{"formula": "BeSiP2", "sg": "I-42d, #122", "xc": "HSE06 + spin-orbit coupling", "undoped conductivity over relaxation time (a, 900 K) [×10¹⁸ per Ω m s]": 0.00014, "undoped conductivity over relaxation time (c, 900 K) [×10¹⁸ per Ω m s]": 0.00014}
{"formula": "YRh3Sn2", "sg": "P6/mmm, #191", "xc": "r²SCAN", "plasma frequency [eV]": 4.57, "rms Fermi velocity [×10⁵ m/s]": 6.89, "resistivity times mean free path [×10⁻¹⁶ Ω m²]": 18.5, "lowest plasma frequency [eV]": 2.24, "highest plasma frequency [eV]": 7.25, "resistivity times mean free path along best axis [×10⁻¹⁶ Ω m²]": 7.77}
{"formula": "Sn3Ge3Se5Te", "sg": "Cm", "case": "Sb substituting for Ge (next to 5 Se and 1 Te), 11.1% Sb", "xc": "PBEsol", "lattice constant a [Å]": 18.13, "lattice constant b [Å]": 4.095, "lattice constant c [Å]": 8.386, "mean distance from the doped site to its 6 nearest neighbours [Å]": 2.929, "change in volume per atom [%]": 0.927}
{"formula": "BaAg2SnF8", "sg": "P2/m", "xc": "r²SCAN", "electron Frohlich coupling": 4.52, "electron polaron binding [meV]": 152, "electron polaron mass [m_e]": 1.7, "hole Frohlich coupling": 17.2, "mean longitudinal polar phonon [meV]": 31}
{"formula": "MgRh4Zn2Ge", "sg": "P4/mmm, #123", "case": "Zn(Rh)^× center, supercell of 32 atoms", "xc": "PBEsol", "density of states within about 0.4 eV of the Fermi level [states/eV per atom]": 0.244}
{"formula": "Pb3SnTe4", "sg": "P4/mmm, #123", "case": "conduction-band electrons", "xc": "r2SCAN + spin-orbit coupling", "remark": "The undoped crystal's own electrons and holes change the coefficient by 10 μV/K or more up to 10¹⁹ per cm³ at 300 K, up to 10¹⁹ at 600 K and up to 10²⁰ at 900 K, and the second set's often at heavier doping and lower temperature too. Those values hang on the gap, and on giving electrons and holes the same relaxation time. r2SCAN usually makes a gap too narrow. HSE06 gives these bands a gap of 0.06 eV", "highest power factor over relaxation time (with a coefficient of at least 100 microvolt per K, 300 K) [×10¹⁰ W/(m K² s)]": 2.9, "highest power factor over relaxation time (with a coefficient of at least 100 microvolt per K, 600 K) [×10¹⁰ W/(m K² s)]": 18, "highest power factor over relaxation time (with a coefficient of at least 100 microvolt per K, 900 K) [×10¹⁰ W/(m K² s)]": 56}
{"formula": "Rb2CuTaSe4", "sg": "Fddd, #70", "xc": "r2SCAN+rVV10", "rms displacement along one axis at 298 K (Rb) [Å]": 0.161, "rms displacement along one axis at 298 K (Cu) [Å]": 0.147, "rms displacement along one axis at 298 K (Ta) [Å]": 0.112, "rms displacement along one axis at 298 K (Se) [Å]": 0.143}
{"formula": "C7H11N3O3", "sg": "P-1, #2", "xc": "r2SCAN+rVV10 shifted to the HSE06 gap", "refractive index at 589 nm (at 11° from a)": 1.50, "refractive index at 589 nm (at 43° from c)": 1.82, "refractive index at 589 nm (at 49° from b)": 1.89}
{"formula": "V4Rh5As5", "sg": "I-4, #82", "xc": "r²SCAN", "mean electron mass [m_e]": 1.10}
{"formula": "magnesium dititanate", "sg": "Cmcm, #63", "case": "absolute temperature 600 K", "xc": "r²SCAN", "cubic forces at classical thermal displacements percent of harmonic": 21, "four phonon percent of heat carrying phonons scattering": 33, "tunnelling percent of conductivity": 32}
{"formula": "Ta3Co4Zn", "sg": "R-3m, #166", "xc": "r²SCAN", "largest atomic moment [μB]": 1.50, "magnetisation [T]": 0.53, "size of the spin polarisation at Fermi level [%]": 100, "lead of parallel spins over the best other order [meV per magnetic atom]": 4}
{"formula": "ordered Cs0.25K0.5Li0.25Ge0.5Si0.5 (1 1 0)", "sg": "Cmcm, #63", "xc": "r²SCAN", "surface energy [J/m2]": 0.27}
{"formula": "La2YS3", "sg": "P-3m1, #164", "xc": "r²SCAN", "volume [Å³/atom]": 24.0}
{"formula": "ScCuSi", "sg": "P-62m, #189", "xc": "r²SCAN", "volume [Å³/atom]": 15.4}
{"formula": "CsLi2BiI6", "sg": "R-3", "xc": "r2SCAN+rVV10", "energy above hull [meV/atom]": 40, "cohesive energy [eV/atom]": 2.62, "density [g/cm³]": 4.16, "formation energy with spin-orbit coupling [eV/atom]": -1.052}
{"formula": "Ta3NbV", "sg": "C2/m", "case": "(100) surface, 19.8 Å film", "xc": "r2SCAN+SOC", "theoretical band gap [eV]": 0.00}